{"formula": "BaBi2HfO6", "sg": "#146", "xc": "r²SCANh", "cell volume (hexagonal axes) [Å³]": 479.7, "number of formula units Z": 3, "volume per atom [Å³]": 15.99}
{"formula": "HfZrTi2N4", "sg": "#65", "xc": "PET-OMAD-S (machine-learned potential)", "cell volume [Å³]": 168.8, "number of formula units Z": 2}
{"formula": "tin dioxide", "sg": "#12", "xc": "PET-MAD-S 1.6 (machine-learned potential)", "cell volume (18 atoms) [Å³]": 230.2}
{"formula": "Al3VO4Cl4", "sg": "#42", "xc": "HSE06+D3(BJ)", "cell volume (48 atoms) [Å³]": 712.1}
{"formula": "cobalt(II) oxide", "sg": "#194", "xc": "DFT-HSE06", "cell volume (4 atoms) [Å³]": 38.48, "volume per atom [Å³]": 9.620}
{"formula": "TaNb2MoCo2", "sg": "#42", "xc": "DFT-r2SCAN", "cell volume [Å³]": 359.1, "number of atoms in the cell": 24, "volume per atom [Å³]": 14.96}
{"formula": "CsKMgSe2", "sg": "#115", "xc": "DFT-r2SCAN", "cell volume [Å³]": 171.3, "number of formula units Z": 1}
{"formula": "Ta4CoNi", "sg": "#22", "xc": "PET-OMat-S (machine-learned potential)", "cell volume [Å³]": 373.7, "number of atoms in the cell": 24}
{"formula": "CoAu2Ni2", "sg": "#107", "xc": "PET-OMat-S (machine-learned potential)", "cell volume (Z = 2) [Å³]": 136.8, "volume per atom [Å³]": 13.68}
{"formula": "TiSSe", "sg": "#156", "xc": "r²SCAN+rVV10", "cell volume (Z = 1) [Å³]": 62.12}
{"formula": "Tb4Co4Ge7", "sg": "#139", "xc": "DFT-PBE", "cell volume [Å³]": 1024, "number of formula units Z": 4}
{"formula": "Fe10SiGe", "sg": "C2/m", "xc": "DFT-PBEsol", "cell volume [Å³]": 261.7, "number of atoms in the cell": 24, "volume per atom [Å³]": 10.90}